- CuAg$_{2}$Ge$_{2}$Si$_{3}$P$_{6}$ (I$\bar{4}$2m): r²SCAN magnetic moment per formula unit 0.00 μB
- V3MnGa2C2 (P-6m2): optPBE-vdW (remark: another spin order may be lower) magnetic moment per formula unit 2.60 μB